Ag2Zn2F7 [Fd-3m] was studied in r²SCAN, where its energy above the hull (EAH) equals 11 meV atom⁻¹, its cohesive energy equals 3.33 eV per atom, its DOS at E_F equals 0.23 per eV per atom, its band value of the electronic specific heat coefficient equals 6.1 mJ/(mol K²) and its ρ equals 5.71 g/cc.
Ti2NiPtGe2 [P-4m2] was studied in r²SCAN, where its average linear thermal expansion coefficient at 300 K equals 7.464 ppm/°C, its Grüneisen parameter at 300 K equals 1.552, its C_P(T = 300 K) equals 138.54 J/(mol K) and its S(298.15 K) equals 168.24 J/(mol K).
Within r²SCAN, zinc-blende silicon carbide (SiC) is found to have an average linear thermal expansion coefficient at 300 K of 2.325 ppm/°C, a Grüneisen parameter at 300 K of 0.742, a C_P(T = 300 K) of 26.64 J/(mol K) and a S(298.15 K) of 16.184 J/(mol K). In the lab, it shows a linear thermal expansion coefficient of 4.3 10⁻⁶/K (β, ceramic), a heat capacity of 27.6 J/(mol K) (β, 298 K, whisker) and a standard entropy of 16.6 J/(mol K) (cubic, 298 K). In the lab, SiC (phase not stated) shows a Grüneisen parameter of 0.76 (300 K).
Within r²SCAN, RaCrN3 [P21/m] is found to have an energy above the hull (EAH) of 26 meV atom⁻¹, a cohesive energy of 4.55 eV per atom, a DOS at E_F of 0.11 per eV per atom, a band value of the electronic specific heat coefficient of 1.35 mJ/(mol K²), a ρ of 6.74 g/cc and a formation energy with SOC of -0.688 eV per atom.